Calculated properties

With r2SCAN+U+rVV10, we obtain for LiNiWCl6 (space group P2221) a net magnetic moment of 0.00 μB per formula unit.
With r²SCAN, we obtain for Dy3NiAl3Ge2 (space group P-62m) (remark: 4f moments left out) a net magnetic moment of 0.00 μB per formula unit.
Calculations on Mg2HgCdSe4 (space group I-42m) with r2SCAN+rVV10 yield a net magnetic moment of 0.00 μB per formula unit.
Calculations on LiHoSe2 (space group R-3m) with r2SCAN+rVV10 (remark: 4f moments left out) yield a net magnetic moment of 0.00 μB per formula unit.